Simulation summary

Ta3Si2 [P4/mbm], (211) facet by the study of adsorption in HSE06 (starting from r2SCAN's structures) → adsorption energy E_ads of H at the HSE06 level -1.09 eV, adsorption energy E_ads of S at the HSE06 level -3.14 eV, difference in adsorption energies (H minus S) at the HSE06 level 2.05 eV
dysprosium orthoferrite [Pnma], (100) facet by the study of adsorption in HSE06 (starting from r2SCAN's structures) → adsorption energy E_ads of H at the HSE06 level -0.80 eV, E_ads of CH3 (HSE06) 0.60 eV, atomic hydrogen adsorption energy minus CH3 adsorption energy with the HSE06 hybrid functional -1.40 eV